Simulation summary

r2SCAN predicts that Ra2CdRuO6 (Fm-3m) has an energy above hull (E_hull) of 0.0 meV per atom, a cohesive energy of 4.67 eV atom⁻¹, a density of states at the Fermi level of 0.51 per eV per atom, a bare linear specific-heat coefficient γb of 12.0 mJ/(mol K²), a density of 8.54 g/cm³ and a formation energy with SOC of -1.936 eV atom⁻¹.
PBEsol predicts that L12 Ni3Sn has a linear CTE α_avg (300 K) of 11.69 ppm/°C, a mode-averaged Grüneisen parameter at room temperature of 2.095, a CP(T = 300 K) of 97.04 J/(mol K) and an entropy (298.15 K) of 124.28 J/(mol K). Experiment gives Ni3Sn (P63/mmc) a heat capacity of 23.821 cal/(mol K) (298 K). Experiment gives Ni3Sn (β') a standard entropy of 131.4 J/(mol K) (298 K).
r2SCAN gives La3Ag8Zn3 (C2/m) an energy above hull (E_hull) of 25 meV per atom, a cohesive energy of 3.06 eV atom⁻¹, a density of states at the Fermi level of 0.56 per eV per atom, a bare linear specific-heat coefficient γb of 18.6 mJ/(mol K²) and a density of 8.26 g/cm³.
r2SCAN predicts that Ba2Pt4SnGe3 (P-4m2) has an energy above hull (E_hull) of 56 meV per atom, a cohesive energy of 4.97 eV atom⁻¹, a density of states at the Fermi level of 0.47 per eV per atom, a bare linear specific-heat coefficient γb of 11.1 mJ/(mol K²), a density of 10.66 g/cm³ and a formation energy with SOC of -0.774 eV atom⁻¹.
r2SCAN gives Sc5Zn2Sn (I4/mcm) an energy above hull (E_hull) of 17 meV per atom, a cohesive energy of 3.74 eV atom⁻¹, a density of states at the Fermi level of 0.46 per eV per atom, a bare linear specific-heat coefficient γb of 8.64 mJ/(mol K²), a density of 4.62 g/cm³ and a formation energy with SOC of -0.450 eV atom⁻¹.
r2SCAN gives Ti5Ir6Al (Immm) an energy above hull (E_hull) of 0.0 meV per atom, a cohesive energy of 6.81 eV atom⁻¹, a density of states at the Fermi level of 0.52 per eV per atom, a bare linear specific-heat coefficient γb of 14.6 mJ/(mol K²), a density of 13.43 g/cm³ and a formation energy with SOC of -0.986 eV atom⁻¹.
r²SCAN+U gives SrMo2O2(P2O7)2 (P21/c) a S_vib(50 K) of 28 J/(mol K), a S_vib(100 K) of 101 J/(mol K), a S_vib(200 K) of 253 J/(mol K), a S_vib(298 K) of 386 J/(mol K), a S_vib(600 K) of 692 J/(mol K) and a S_vib(1000 K) of 957 J/(mol K).
PBEsol+DMFT gives Ti2PdNi3Al2 (P3m1) an electronic heat capacity coefficient of 17.656 mJ/(mol K²).
r2SCAN predicts that Pd5Sb2 with gallium occupying 4 out of 12 antimony sites has an excess volume relative to the pure elements of -12.00 %, a heat of formation (ΔH_form) of -0.4898 eV/atom and a ΔE vs. competing phases of 0.0223 eV/atom.
r2SCAN predicts that Ag3AuTe2 (I4132) has an isochoric molar heat capacity at 50 K of 101.4 J/(mol K), an isochoric molar heat capacity at 100 K of 132.6 J/(mol K), an isochoric molar heat capacity at 200 K of 145.2 J/(mol K), an isochoric molar heat capacity at 298 K of 147.6 J/(mol K), an isochoric molar heat capacity at 600 K of 149.4 J/(mol K) and an isochoric molar heat capacity at 1000 K of 149.4 J/(mol K).
PBEsol+DMFT gives V6Fe7 (10-11) (R-3m) (3.9 Å slab) an electronic heat capacity coefficient of 299.5 mJ/(mol K²).
r2SCAN gives Ta3Ru2Rh (P4/mmm) an energy above hull (E_hull) of 70 meV per atom, a cohesive energy of 7.37 eV atom⁻¹, a density of states at the Fermi level of 0.62 per eV per atom, a bare linear specific-heat coefficient γb of 8.76 mJ/(mol K²), a density of 14.86 g/cm³ and a formation energy with SOC of -0.400 eV atom⁻¹.
r2SCAN predicts that Mn4ZnC2As (P-6m2) has an energy above hull (E_hull) of 148 meV per atom, a cohesive energy of 4.11 eV atom⁻¹, a density of states at the Fermi level of 0.27 per eV per atom, a bare linear specific-heat coefficient γb of 5.04 mJ/(mol K²) and a density of 7.02 g/cm³.
PBEsol+DMFT predicts that CoPd2PtTe6 (R-3) has an electronic heat capacity coefficient of 12.08 mJ/(mol K²).
r2SCAN gives CaMg2Zn3 (P63/mmc) an energy above hull (E_hull) of 64 meV per atom, a cohesive energy of 1.80 eV atom⁻¹, a density of states at the Fermi level of 0.38 per eV per atom, a bare linear specific-heat coefficient γb of 5.34 mJ/(mol K²) and a density of 3.95 g/cm³.
PET-MAD, harmonic, at constant volume, on a structure that the potential relaxed and DFT didn't predicts that SrYSnSb3 (P-3m1) has a harmonic phonon heat capacity at 298 K calculated with a machine-learned potential of 145.8 J/(mol K).
r2SCAN gives Ta5VSn2 (P-4m2) an energy above hull (E_hull) of 28 meV per atom, a cohesive energy of 6.45 eV atom⁻¹, a density of states at the Fermi level of 0.89 per eV per atom, a bare linear specific-heat coefficient γb of 16.80 mJ/(mol K²), a density of 13.66 g/cm³ and a formation energy with SOC of -0.080 eV atom⁻¹.
r2SCAN predicts that InGa2 (P63/mmc) has an energy above hull (E_hull) of 120 meV per atom, a cohesive energy of 2.57 eV atom⁻¹, a density of states at the Fermi level of 0.40 per eV per atom, a bare linear specific-heat coefficient γb of 2.85 mJ/(mol K²) and a density of 6.69 g/cm³.
PBEsol+DMFT gives HfMn2 (P63/mmc) an electronic heat capacity coefficient of 15.360 mJ/(mol K²).
r2SCAN gives KLiSO4 (P63) a S_vib(50 K) of 18.2 J/(mol K), a S_vib(100 K) of 51.8 J/(mol K), a S_vib(200 K) of 105.7 J/(mol K), a S_vib(298 K) of 148.4 J/(mol K), a S_vib(600 K) of 244.3 J/(mol K) and a S_vib(1000 K) of 325.5 J/(mol K).
PBEsol+DMFT gives RhSn2 (I4/mcm) (+2% (001) biaxial strain) an electronic heat capacity coefficient of 2.784 mJ/(mol K²).
r2SCAN predicts that CaFe4Sn6 (I-42m) has an energy above hull (E_hull) of 156 meV per atom, a cohesive energy of 3.66 eV atom⁻¹, a density of states at the Fermi level of 0.51 per eV per atom, a bare linear specific-heat coefficient γb of 13.3 mJ/(mol K²), a density of 7.21 g/cm³ and a formation energy with SOC of 0.008 eV atom⁻¹.
r2SCAN gives RuPd4Al5 (P4/mmm) an energy above hull (E_hull) of 27 meV per atom, a cohesive energy of 4.96 eV atom⁻¹, a density of states at the Fermi level of 0.25 per eV per atom, a bare linear specific-heat coefficient γb of 5.9 mJ/(mol K²) and a density of 7.85 g/cm³.
r2SCAN predicts that Al2CS (P-4m2) has a lowest zone-center optical phonon frequency (negative if imaginary) of 236.7 1/cm, a linear CTE α_avg (300 K) of 4.370 ppm/°C, a linear thermal expansivity normal to the c-axis at room temperature of 3.181 ppm/°C, a CTE ∥ c at room temperature of 6.746 ppm/°C, a mode-averaged Grüneisen parameter at room temperature of 0.809 and a CP(T = 300 K) of 73.04 J/(mol K).
r2SCAN predicts that Sc2RuB6 (Pbam) has an energy above hull (E_hull) of 0.0 meV per atom, a cohesive energy of 6.56 eV atom⁻¹, a density of states at the Fermi level of 0.10 per eV per atom, a bare linear specific-heat coefficient γb of 2.07 mJ/(mol K²) and a density of 4.95 g/cm³.
PBEsol+DMFT gives Lu5FeAg4 (P4/mmm) (at the lattice parameters of Sc5FeAg4) an electronic heat capacity coefficient of 15.56 mJ/(mol K²).
PBEsol+DMFT gives MoPt7 (I4/mmm) an electronic heat capacity coefficient of 29.264 mJ/(mol K²).
PBEsol+DMFT predicts that VRh (P4/mmm) has an electronic heat capacity coefficient of 7.332 mJ/(mol K²).
r2SCAN predicts that WRh6Sn (P4/mmm) has an energy above hull (E_hull) of 0.0 meV per atom, a cohesive energy of 5.81 eV atom⁻¹, a density of states at the Fermi level of 0.56 per eV per atom, a bare linear specific-heat coefficient γb of 10.48 mJ/(mol K²), a density of 13.09 g/cm³ and a formation energy with SOC of -0.318 eV atom⁻¹.
r2SCAN gives Li3VO4·6H2O (R3) an isochoric molar heat capacity at 50 K of 47 J/(mol K), an isochoric molar heat capacity at 100 K of 125 J/(mol K), an isochoric molar heat capacity at 200 K of 242 J/(mol K), an isochoric molar heat capacity at 298 K of 320 J/(mol K), an isochoric molar heat capacity at 600 K of 447 J/(mol K) and an isochoric molar heat capacity at 1000 K of 525 J/(mol K).
PBEsol+DMFT gives Hf3Pt2NiAl3 (P-62m) an electronic heat capacity coefficient of 4.905 mJ/(mol K²).
PBEsol+DMFT predicts that BaCoRhGe2 (100) (I-4m2) (4.1 Å slab) has an electronic heat capacity coefficient of 14.160 mJ/(mol K²).